DFT results

## Tl$_5$Mo$_6$Te$_8$ (thallium molybdenum telluride) (#6)
r²SCAN results
cell volume: 596.8 Å³
number of atoms in the cell: 19

## Hf$_2$PdC (hafnium palladium carbide) (#63)
HSE06 results
cell volume: 248.0 Å³
number of formula units Z: 4
volume per atom: 15.50 Å³

## Ba$_2$PbPuS$_5$ (barium lead plutonium sulfide) (#36)
r2SCAN+rVV10 results
cell volume (Z = 4): 1003 Å³
volume per atom: 27.85 Å³

## Ta$_2$WSiC$_4$ (#156)
HSEsol results
cell volume (8 atoms): 100.4 Å³

## WAl intermetallic (#166)
PBE results
cell volume (hexagonal axes, 6 atoms): 94.59 Å³

## Ruddlesden–Popper Cs$_2$PbI$_2$Cl$_2$
r2SCAN+rVV10 results
cell volume (14 atoms): 600.0 Å³

## orthorhombic SrSnO3 (Pnma)
PBEsol results
cell volume (20 atoms): 265.7 Å³
volume per atom: 13.29 Å³

## YNi$_4$As$_2$ (yttrium nickel arsenide) (#136)
r2SCAN+rVV10 results
cell volume (Z = 2): 192.2 Å³
volume per atom: 13.73 Å³

## luberoite (Pt$_5$Se$_4$)
PBE0 results
cell volume (Z = 2): 333.2 Å³

## foordite (tin niobate)
PBEsol results
cell volume (Z = 4): 460.6 Å³

## Fe$_2$RuSn$_3$ intermetallic (#74)
PET-OMat-S (machine-learned potential) results
cell volume (Z = 4): 448.4 Å³

## Sr$_2$Ca$_4$TeSe$_5$ (#12)
HSE06 results
cell volume (24 atoms): 690.0 Å³

## PtSi (Pm-3m)
PET-MAD-S 1.6 (machine-learned potential) results
cell volume (Z = 1): 28.63 Å³
volume per atom: 14.31 Å³

## GaN (R-3m)
PBE results
cell volume (hexagonal axes): 148.2 Å³
number of formula units Z: 6

## LiMnAs (lithium manganese arsenide) (#129)
PBE results
cell volume (6 atoms): 102.9 Å³

## Si$_7$C$_9$ (#156)
r2SCAN+rVV10 results
cell volume (16 atoms): 155.7 Å³

## Pt$_2$ZrSe$_6$ (platinum zirconium selenide) (#162)
r2SCAN+rVV10 results
cell volume: 217.0 Å³
number of formula units Z: 1

## brownmillerite barium indate
r²SCAN results
cell volume: 613.3 Å³
number of formula units Z: 4

## Sr2InAuN2 (P4mm)
SevenNet-0 (machine-learned potential) results
cell volume (Z = 1): 119.6 Å³

## KTaN$_2$ (potassium tantalum nitride) (#227)
r²SCAN results
cell volume: 693.3 Å³
number of formula units Z: 8
volume per atom: 21.67 Å³

## Cu$_3$Au$_3$Nb$_2$Te$_8$ (copper gold niobium telluride) (#160)
r²SCAN results
cell volume (hexagonal axes): 1377 Å³
number of formula units Z: 3
volume per atom: 28.68 Å³

## ZnS (zinc sulphide) (#186)
PBEsol results
cell volume: 613.2 Å³
number of formula units Z: 16
volume per atom: 19.16 Å³

## Li$_2$CrSe$_2$ (lithium chromium selenide) (#115)
r²SCAN results
cell volume (5 atoms): 106.5 Å³

## K$_2$Li$_4$SbAs (#25)
HSE06 results
cell volume: 203.1 Å³
number of formula units Z: 1

## Ra$_2$MgCl$_6$ (radium magnesium chloride) (#225)
r2SCAN+rVV10 results
cell volume (36 atoms): 934.9 Å³

## alpha-iron(II) sulfate (#63)
r2SCAN+U results
cell volume (Z = 4): 279.1 Å³
volume per atom: 11.63 Å³

## V6PtSi (Pm-3)
PBEsol results
cell volume (Z = 1): 104.3 Å³

## BaAsF$_5$ (#57)
r²SCAN results
cell volume (Z = 4): 474.3 Å³

## Cs$_2$PbBrI$_3$ (#71)
r²SCAN results
cell volume (Z = 2): 723.3 Å³

## Ge$_2$BiSbTe$_5$ (#8)
PET-OMat-S (machine-learned potential) results
cell volume: 598.7 Å³
number of atoms in the cell: 18

## PbBr$_2$ (lead(II) bromide) (#136)
PBEsol results
cell volume (Z = 2): 222.9 Å³

## K$_3$Nb$_3$O$_6$(BO$_3$)$_2$ (#157)
r²SCAN results
cell volume: 265.2 Å³
number of atoms in the cell: 20
volume per atom: 13.26 Å³